Calculated properties

- CeGdCu2O2Se2 in P4mm: DFT-r2SCAN Gd–O nearest-neighbor distance 2.28 Å, Ce–O nearest-neighbor distance 2.34 Å, Cu–Se nearest-neighbor distance 2.50 Å